## HfFeIr2Co2Ga2 [P-4m2, no. 115]
DFT-PBEsol results
unit-cell volume: 106.7 Å³
number of atoms in the cell: 8

## La5Ge3 [I4/mcm, no. 140]
DFT-r2SCAN results
cell volume: 933.4 Å³
number of atoms in the cell: 32

## Mo3P2Te2 [R3m, no. 160]
r²SCAN+D4 results
cell volume (hexagonal axes): 397.1 Å³
number of atoms in the cell: 21
volume per atom: 18.91 Å³

## WFe3Pt12 [P4/mmm, no. 123]
DFT-r2SCAN results
unit cell volume (16 atoms): 237.4 Å³

## Ta2SiGe [Immm, no. 71]
DFT-PBE results
unit cell volume: 131.6 Å³
number of formula units Z: 2
volume per atom: 16.44 Å³

## HfSi [Cmmm, no. 65]
DFT-PBE results
unit-cell volume: 70.88 Å³
number of formula units Z: 2

## ZnFe2GeN4 [R-3m, no. 166]
DFT-r2SCAN results
conventional cell volume (hexagonal axes, 48 atoms): 495.4 Å³

## corundum V2O3 [R-3c]
SevenNet-l3i5 (machine-learned potential) results
remark: doubtful: it relaxed to a cell whose proportions differ from the given one's by over 8%
cell volume V (hexagonal axes, 30 atoms): 321.9 Å³